Computed values

compound  symmetry  system  functional  result
ZnCN2  Cmc21  temperature: 300  Boltzmann equation in r2SCAN  orientation-averaged phonon thermal conductivity at 300 K from r²SCAN Boltzmann transport calculations 12.14 W/(m·K)
TiTaAl2  P4/mmm  -  PET-MAD-S 1.6 (machine-learned potential)  B0 128 GPa
TmNi4Zn  F-43m  (111) surface  RPBE  Ead of C using RPBE 1.86 eV; Ead of O using RPBE -0.50 eV; ΔE_C* − ΔE_O* (RPBE) 2.36 eV
trigonal Gd2ONF  No. 156  -  r2SCAN  crystallographic density Dx 8.31 g/cc; E_hull (compound itself excluded from the hull) 101 meV atom⁻¹; cohesive energy per atom 6.39 eV atom⁻¹
tetragonal Na3Li2Bi4  No. 139  wavelength: 633, thickness: 10  PBE  CIELAB yellow-blue coordinate b* 12; chroma 12; solar absorptance of a flat surface 31 %; width of the hyperbolic energy window 1.42 eV; difference in reflectivity between polarization directions at a wavelength of 633 nm 58 points
cubic LaAg3O4  No. 223  -  r2SCAN  formation enthalpy -1.24 eV atom⁻¹
NaMn3O6H2  C2/m  -  r2SCAN  maximum local moment m_max 3.24 Bohr magnetons; magnetization 0.00 T; magnetic energy difference ΔE = E_other − EFM (lowest-energy other order) -63 meV per magnetic atom
tetragonal KAgF2  No. 141  -  HSE06  volume per atom 17.5 A^3/atom